First-principles data

Crystal & Symmetry & Functional & Result \\
\hline
AsO₁₆Sb₇Zn₄ & Pm & r2SCAN+rVV10 & shear elastic modulus 19 GPa; E 52 GPa \\
C₁₅H₁₃BrN₂ & P1̄ & r2SCAN+rVV10 & shear elastic modulus 4.3 GPa; E 11.3 GPa; Poisson's ratio 0.33; crystallographic density Dx 1.66 g/cm³; modulus of hydrostatic compression 10.4 GPa; universal elastic anisotropy index 3.6 \\
Ba₆Se₅Te & C2/m & r2SCAN+rVV10 & shear elastic modulus 22.5 GPa; E 56.7 GPa; Poisson's ratio 0.26; crystallographic density Dx 5.00 g/cm³; modulus of hydrostatic compression 38.9 GPa; universal elastic anisotropy index 1.2 \\
MnTi2Se2S2 & C2/m & r²SCAN & shear elastic modulus 41.0 GPa; E 101 GPa; Poisson's ratio 0.23; crystallographic density Dx 4.56 g/cm³; modulus of hydrostatic compression 62.8 GPa; universal elastic anisotropy index 0.20 \\
C₂₆H₃₉Cl₂N₂O₄Sc & C2 & r2SCAN+rVV10 & shear elastic modulus 5.4 GPa; E 14.0 GPa; Poisson's ratio 0.31; crystallographic density Dx 1.45 g/cm³; modulus of hydrostatic compression 11.9 GPa; universal elastic anisotropy index 0.59 \\
MgCr2O2(PO4)2 & P-1 & r2SCAN+U & shear elastic modulus 85.6 GPa; E 208 GPa; Poisson's ratio 0.21; crystallographic density Dx 3.59 g/cm³; modulus of hydrostatic compression 119 GPa; universal elastic anisotropy index 0.55 \\
Cs2Ni2Mo3O12 & P213 & r2SCAN+U & shear elastic modulus 32 GPa; E 79 GPa \\
CoScTe & F4̄3m & r²SCAN & shear elastic modulus 74 GPa; E 184 GPa \\
Ag₈SeTe₃ & P1 & r²SCAN & shear elastic modulus 11.1 GPa; E 30.6 GPa; Poisson's ratio 0.37; crystallographic density Dx 7.84 g/cm³; modulus of hydrostatic compression 36.9 GPa; universal elastic anisotropy index 1.3 \\
Au₂InLa & Pmmn & r²SCAN & shear elastic modulus 12.0 GPa; E 34.3 GPa; Poisson's ratio 0.43; crystallographic density Dx 11.4 g/cm³; modulus of hydrostatic compression 72.4 GPa; universal elastic anisotropy index 7.1 \\
Au₂In₅Sr & Immm & r²SCAN & shear elastic modulus 22.9 GPa; E 60.9 GPa; Poisson's ratio 0.33; crystallographic density Dx 8.83 g/cm³; modulus of hydrostatic compression 58.3 GPa; universal elastic anisotropy index 0.48 \\
Ag₆Ca₁₂In & Im3̄ & r²SCAN & shear elastic modulus 10.5 GPa; E 28.1 GPa; Poisson's ratio 0.34; crystallographic density Dx 3.54 g/cm³; modulus of hydrostatic compression 28.6 GPa; universal elastic anisotropy index 0.00 \\